Simulation summary

Within DFT-r2SCAN, InGa2P2As (Cm) is found to have a unit cell volume (Z = 2) of 273.2 Å³ and a volume per atom of 22.76 Å³.
MgTiS2Cl2 (P-3m1) was studied in r2SCAN+rVV10, where its unit cell volume equals 124.3 Å³, its number of atoms in the cell equals 6 and its volume per atom equals 20.72 Å³.
Within rev-vdW-DF2, NTe (Cmcm) is found to have a unit cell volume (8 atoms) of 150.9 Å³.
Within r2SCAN+rVV10, dizinc stannate (P4122) is found to have a unit cell volume (Z = 4) of 321.2 Å³.
UNiGa3 (I4mm) was studied in DFT-r2SCAN, where its unit cell volume (Z = 2) equals 175.4 Å³ and its volume per atom equals 17.54 Å³.
LiTeBr4 (Cccm) was studied in r2SCAN+rVV10, where its unit cell volume equals 697.2 Å³ and its number of atoms in the cell equals 24.
K2Mn2(SO4)3 (P213) was studied in r2SCAN+U+rVV10, where its unit cell volume equals 1018 Å³, its number of atoms in the cell equals 76 and its volume per atom equals 13.40 Å³.
CuAl (Pm) was studied in EAM (force field), where its unit cell volume (8 atoms) equals 116.0 Å³.